DFT results

NbNiMg30O32 in P4/mmm, tetragonal
functional: r2SCAN+U
net spin moment: 0.02 μ_B/atom

GaScCaH2 in I4mm, tetragonal
functional: r2SCAN
net spin moment: 0.00 μ_B/atom

UPdCsS3 in Cmcm, orthorhombic
functional: r2SCAN+rVV10
net spin moment: 0.00 μ_B/atom

In5FeTi in P4/mmm, tetragonal
functional: r2SCAN
net spin moment: 0.00 μ_B/atom

OsHBr6 in C2/m, monoclinic
functional: LDA
net spin moment: 0.00 μ_B/atom

Zr4MnRu3 in P4/mmm
functional: r2SCAN
net spin moment: 0.26 μ_B/atom

MoW3Cu4O16 in P1, triclinic
functional: r2SCAN+U
net spin moment: 0.00 μ_B/atom

BaLa3 in P4/mmm
functional: r2SCAN
net spin moment: 0.00 μ_B/atom

MnAgNaH6 in F-43m, cubic
functional: HSE06
net spin moment: 0.33 μ_B/atom

HgCuRb2Cl6 in I4/mmm, tetragonal
functional: r2SCAN+U+rVV10
net spin moment: 0.00 μ_B/atom

FeMn3V4 in Pmmm, orthorhombic
functional: r2SCAN
net spin moment: 0.18 μ_B/atom

Cr2PdO6 in P42/mnm, tetragonal
functional: r2SCAN+U
net spin moment: 0.44 μ_B/atom